First-principles data

1. amorphous Si83Ta17 oxynitride with 5% N: DFT (r2SCAN) (remark: a learned potential made the glass) energy of formation (E_form) -2.797 eV atom⁻¹
2. SiO2-Ta2O5-MgO glass (24.2 mol% Ta2O5 and 8.7 mol% MgO, balance SiO2): DFT (r2SCAN) (remark: a learned potential made the glass) energy of formation (E_form) -2.928 eV atom⁻¹
3. Si0.82Y0.18OxNy glass (N/(N+O) = 0.15): DFT (r2SCAN) (remark: a learned potential made the glass) energy of formation (E_form) -2.732 eV atom⁻¹
4. Sc2O3/Y2O3-doped SiO2 glass (17 mol% Sc2O3 and 4.2 mol% Y2O3): DFT (r2SCAN) (remark: a learned potential made the glass) energy of formation (E_form) -3.167 eV atom⁻¹